With r²SCAN, we obtain for MgNi$_{2}$Sn in P6$_{3}$/mmc an elastic constant (C11) of 205 GPa, an elastic constant (C12) of 69.9 GPa, an elastic constant (C13) of 71.8 GPa, an elastic constant (C33) of 282 GPa and an elastic constant (C44) of 45.6 GPa. Calculations on TiNiAs in Pnma with r²SCAN yield an elastic constant (C11) of 272 GPa, an elastic constant (C12) of 133 GPa, an elastic constant (C13) of 106 GPa, an elastic constant (C22) of 266 GPa, an elastic constant (C23) of 147 GPa and an elastic constant (C33) of 286 GPa.